Simulation summary

When an ultrathin sheet of rhombohedral WSTe (R3m) (3 layers) is calculated with PBE+D3(BJ), the cleavage energy is 0.9 J/m2.

We ran SevenNet-l3i5+D3(BJ) (machine-learned potential) on an ultrathin sheet of monoclinic Sn2PtS4Se2 (C2/m) (1 layer) and found that its cleavage energy is 0.4 J/m2.

We ran PBE+D3(BJ) on an ultrathin sheet of trigonal ordered GaTe0.5Se0.5 (P3m1) (2 layers) and found that its cleavage energy is 0.3 J/m2.

When a sheet of HfTiS4 (P2/m) (2 layers) is calculated with PET-OMat-S+D3(BJ) (machine-learned potential), the cleavage energy is 0.5 J/m2.